Calculated properties

According to r2SCAN, tetragonal Ga2Cr2Y in I4/mmm, tetragonal has a unit cell volume (Z = 2) of 184.7 Å³ and a volume per atom of 18.47 Å³. At the GFN1-xTB (tight binding) level, gray tin (tin) shows a cell volume of 275.5 Å³ and a number of atoms in the cell of 8. According to HSEsol, orthorhombic NbRbCs2Se4 in Cmc21, orthorhombic has a unit-cell volume (32 atoms) of 1224 Å³. According to r2SCAN+rVV10, orthorhombic Hg3Cs2Se4 in Ibam, orthorhombic has a unit-cell volume of 1155 Å³, a number of formula units Z of 4 and a volume per atom of 32.07 Å³. According to HSE06, cubic Rh4FeCuO8 in F-43m, cubic has a unit cell volume (56 atoms) of 613.8 Å³. According to vdW-DF-cx, monoclinic IrRuCa2O6 in C2/m, monoclinic (remark: doubtful) has a volume of the conventional unit cell (Z = 2) of 223.3 Å³ and a volume per atom of 11.16 Å³. At the r2SCAN level, monoclinic MgLi2SiTe4 in Pc, monoclinic shows a unit cell volume of 495.0 Å³ and a number of atoms in the cell of 16. At the PBEsol level, monoclinic CuPt in C2/m, monoclinic shows a unit cell volume of 159.8 Å³, a number of atoms in the cell of 12 and a volume per atom of 13.32 Å³. At the r2SCAN level, monoclinic Ga4Ge3 in Pm, monoclinic shows a volume of the unit cell (Z = 11) of 1616 Å³. According to r2SCAN, hexagonal Fe3Ti3BP2 in P-62m, hexagonal has a unit cell volume of 106.2 Å³, a number of atoms in the cell of 9 and a volume per atom of 11.80 Å³. At the r2SCAN level, triclinic V4Sr7Te12O41 in P-1, triclinic shows a cell volume V (Z = 1) of 1021 Å³. At the GFN1-xTB (tight binding) level, wurtzite indium arsenide shows a volume of the conventional unit cell (Z = 2) of 112.5 Å³ and a volume per atom of 28.12 Å³. According to PBEsol, Ga2NP in Pmn21 has a volume of the conventional unit cell of 122.2 Å³ and a number of formula units Z of 2. At the LDA level, rhombohedral Hg3Cd2S2Te3 in R3m, rhombohedral shows a unit-cell volume (hexagonal axes) of 897.6 Å³, a number of formula units Z of 3 and a volume per atom of 29.92 Å³. According to r2SCAN, monoclinic AlCrV4 in C2/m, monoclinic has a unit-cell volume (Z = 2) of 163.6 Å³ and a volume per atom of 13.63 Å³. According to r2SCAN, MoCoGe in Pnma has a cell volume V of 158.4 Å³ and a number of atoms in the cell of 12.